Task: estimate the r2SCAN result for UHf2ZrN4 [R-3m].
Answer: conventional cell volume (hexagonal axes, 24 atoms) 298.6 Å³

Task: estimate the r2SCAN result for TaRuCoCu [Pmmm].
Answer: unit-cell volume (4 atoms) 53.27 Å³

Q: What does OFR2 give for W3Ta [Pm-3n]?
A: The cell volume V is 132.1 Å³, the number of atoms in the cell is 8 and the volume per atom is 16.52 Å³.

Task: estimate the r2SCAN result for Pt5Ni3 [R-3m].
Answer: cell volume (hexagonal axes, 24 atoms) 334.9 Å³

Task: estimate the PBEsol result for anatase hafnium oxide [I41/amd].
Answer: unit cell volume (Z = 4) 165.1 Å³

Q: What does r2SCAN+rVV10 give for La5Te5S2 [C2/m]?
A: The volume of the conventional unit cell is 797.0 Å³, the number of formula units Z is 2 and the volume per atom is 33.21 Å³.

Q: What does r2SCAN give for GdSi3 [Pm-3m]?
A: The unit cell volume is 71.24 Å³ and the number of formula units Z is 1.

Q: What does SevenNet-0 (machine-learned potential) give for RbNaTa2O6 [Amm2]?
A: The unit cell volume (20 atoms) is 262.4 Å³.